DFT results

olivine-type LiYGeO4 was studied in HSE06, where its formation enthalpy equals -2.6 eV/atom.

GaAlP2 (No. 115) (under biaxial strain of +2% in the (001) plane) was studied in SevenNet-0 (machine-learned potential), where its ΔE vs. the undeformed cell equals 5.034 meV atom⁻¹ and its mean in-plane stress σ∥ (positive = tensile) equals 1.970 GPa.

Within SCAN, AgNi2Sn (Fm-3m) is found to have a volume per atom of 14 Å³ per atom.

Within PBEsol, Li2Ca3Al7 (R-3m) is found to have a density of 2.24 g/cc and a DOS at the Fermi level of 0.42 per eV per atom.